Simulation summary

* trigonal CuCo in P-3m1: PET-OMat-S (machine-learned potential) volume of the conventional unit cell (12 atoms) 136.8 Å³
* L10 PtCo: GGA-PBEsol volume of the conventional unit cell 25.97 Å³, number of formula units Z 1
* CoNiB2 in Pm: GGA-PBEsol volume of the conventional unit cell 30.79 Å³, number of atoms in the cell 4, volume per atom 7.697 Å³
* rhombohedral Cd$_3$Sb$_4$O$_{12}$F$_2$ in R-3m: r²SCAN volume of the conventional unit cell (hexagonal axes, Z = 3) 815.2 Å³
* orthorhombic NbVO$_4$ in Cmmm: GGA-PBEsol volume of the conventional unit cell (12 atoms) 129.2 Å³
* monoclinic Ba$_4$N$_2$FBr in C2/m: GGA-PBEsol volume of the conventional unit cell (Z = 2) 401.4 Å³
* monoclinic HgCuNa$_2$F$_6$ in P2$_1$/c: r²SCAN volume of the conventional unit cell (Z = 2) 269.2 Å³
* α-Bi2SeO5 in Aem2: r2SCAN+D3(BJ) volume of the conventional unit cell 1013 Å³, number of atoms in the cell 64
* tetragonal CuPd$_3$Mn$_4$ in P4/mmm: HSE (remark: not the ground state) volume of the conventional unit cell 122.3 Å³, number of atoms in the cell 8
* rhombohedral Ba$_2$PBr in R-3m: SevenNet-l3i5 (machine-learned potential) volume of the conventional unit cell (hexagonal axes, 12 atoms) 455.0 Å³
* orthorhombic Be$_3$Li$_6$SiGe$_2$ in Imm2: SevenNet-l3i5 (machine-learned potential) volume of the conventional unit cell 297.8 Å³, number of formula units Z 2
* orthorhombic WTa in Cmmm: GGA-PBE volume of the conventional unit cell 68.08 Å³, number of atoms in the cell 4, volume per atom 17.02 Å³
* Li2BiNbO6 in R3: r²SCAN volume of the conventional unit cell (hexagonal axes, Z = 3) 330.1 Å³
* La2TiO5 in I4mm: r²SCAN volume of the conventional unit cell 233.1 Å³, number of formula units Z 2
* NaScTe2 in R-3m: PET-OMat-S (machine-learned potential) volume of the conventional unit cell (hexagonal axes) 352.9 Å³, number of atoms in the cell 12
* tetragonal MnPdHf in I4mm: GGA-PBEsol (remark: not the ground state) volume of the conventional unit cell 96.38 Å³, number of atoms in the cell 6, volume per atom 16.06 Å³